Calculated properties

- NiAs-type SnCu: DFT-LDA N(E) within ~0.2 eV of E_F 0.321 states/eV per atom, avg. Fermi velocity v_F 11.19 10⁵ m/s
- UPS [P4/nmm]: the Hubbard-I limit (on PBEsol, with multiplets scaled as the lanthanides' are) f-ion valence in the Hubbard-I approximation 3, VB → f electron transfer energy in the Hubbard-I limit 5.5 eV
- breithauptite (NiSb) [P63/mmc]: DFT (PBEsol) N(E) within ~0.2 eV of E_F 0.525 states/eV per atom, avg. Fermi velocity v_F 6.480 10⁵ m/s, Drude plasma energy ħω_p averaged over directions 6.314 eV, ab-plane unscreened plasma frequency 6.479 eV, ω_p ∥ c 5.970 eV, orientationally averaged ρλ figure of merit 9.728 10⁻¹⁶ Ω m²
- AgCuI2 [P-4m2], H interstitial: r2SCAN+rVV10, against HSE06's band edges donor depth below E_c 2.30 eV, interstitial hydrogen acceptor energy E_A − E_V 1.25 eV, deepest defect level measured from the nearest band edge 1.15 eV
- Hf5CoIn3 [P6_3/mcm]: r2SCAN meta-GGA formation energy -0.2 eV atom⁻¹
- α-MoCl3 [C2/m]: PBE+U+D3, of the electrons alone, at long wavelengths refractive index 1.919, birefringence magnitude 0.211
- cubic Cs2CuSbCl6: HSE06 hybrid DFT calculated minimum vertical gap between the valence and conduction bands 2.98 eV, ρ_calc 3.82 g/cc, decomposition energy ΔE_d (compound minus competing phases) 43 meV/atom
- NaInGe2O6 [C2/c]: r2SCAN meta-GGA ρ_calc 5.01 g/cc, decomposition energy ΔE_d (compound minus competing phases) -18 meV/atom, cohesion energy 4.74 eV atom⁻¹
- Ga4SnSiO10 [Amm2], N substituting for O (site 2 of 6), 10% N: HSE06@PBE (remark: doubtful) calculated maximum gap around the Fermi energy 1.710 eV
- B2 ScAl [Pm-3m]: r2SCAN, from the Fermi surface average plasma frequency 3.67 eV
- VO(OH)2 [C2/c]: r2SCAN+D4 formation energy -1.9 eV atom⁻¹
- CsRb2BN2 [P4_2/mnm]: HSE06 hybrid DFT calculated E_g 2.4 eV
- InTiNbN4 [Ima2]: r2SCAN meta-GGA ρ_calc 5.98 g/cc, cohesion energy 5.64 eV atom⁻¹
- TiSiC2 [P-4m2], biaxially strained by -1.6% in the (110) plane: LDA (VWN) calculated smallest direct gap 0.386 eV
- CrWF6 [R-3]: r2SCAN+rVV10 largest site-resolved magnetic moment 2.62 Bohr magnetons, volume magnetization μ_0M 0.71 T, energy of the lowest non-ferromagnetic order relative to the ferromagnetic state 15.4 meV per magnetic atom
- Tl2SnO3 [Pnma]: r2SCAN+rVV10 ρ_calc 7.67 g/cc, decomposition energy ΔE_d (compound minus competing phases) 106 meV/atom, cohesion energy 4.03 eV atom⁻¹